At the r2SCAN level, ZnIn2SnF6 (R-3, no. 148) shows a cell volume V (hexagonal axes) of 480.3 Å³ and a number of formula units Z of 3.
At the r2SCAN+rVV10 level, La5CoBi2 (Pbam, no. 55) shows a cell volume V (Z = 2) of 505.1 Å³.
At the MACE-MPA-0 (machine-learned potential) level, Cd4SnS5 (I4/mmm) shows a cell volume V of 432.4 Å³, a number of atoms in the cell of 20 and a volume per atom of 21.62 Å³.
At the PBEsol level, RhCu6Pt (P-6m2) shows a cell volume V (Z = 1) of 97.29 Å³ and a volume per atom of 12.16 Å³.